KTA (KTiO(AsO4)) / revPBE+D3 / electronic contribution to the dielectric constant: 3.80
NaCuZr2F11 [P-1] / r²SCAN and HSE06 / electronic contribution to the dielectric constant: 2.17 / phonon contribution to the static permittivity: 5.68 / refractive index: 1.47 / optical birefringence: 0.018 / optical reflectivity at photon energies below Eg: 0.037 / high-frequency polarizability α∞: 14.1 Å³ per formula unit